First-principles data

MgNi4O8 (space group R-3m) (start: r²SCAN) was studied in G0W0@r2SCAN, where its splitting of the conduction edge between the spins by G0W0 from r2SCAN equals 0.00 eV and its splitting of the valence edge between the spins by G0W0 from r2SCAN equals 0.00 eV.